Simulation summary

formula  space group  method  result
monoclinic SrHI3O9  P2_1/c, no. 14  LAK  unit cell volume (Z = 4) 860.7 Å³
monoclinic CsAlP2Se2S5  C2, no. 5  r²SCAN+rVV10  unit cell volume 574.0 Å³; number of formula units Z 2
TlIn2  P6/mmm  PET-OMAD-S (machine-learned potential)  unit cell volume 80.52 Å³; number of atoms in the cell 3
tetragonal VAuGa2  P4/mmm, no. 123  PET-OMat-S (machine-learned potential)  unit cell volume 62.82 Å³; number of atoms in the cell 4
rhombohedral AgCrTe2  R3m, no. 160  PET-OMat-S (machine-learned potential)  unit cell volume (hexagonal axes) 317.3 Å³; number of atoms in the cell 12; volume per atom 26.44 Å³
monoclinic Lu4PAsSb2  P2/m, no. 10  r²SCAN  unit cell volume (8 atoms) 199.3 Å³
HfZrO4  R-3m, no. 166  MACE-MPA-0 (machine-learned potential)  unit cell volume (hexagonal axes) 200.9 Å³; number of atoms in the cell 18; volume per atom 11.16 Å³
orthorhombic RaTiO3  Pma2, no. 28  r²SCANh  unit cell volume (Z = 2) 164.4 Å³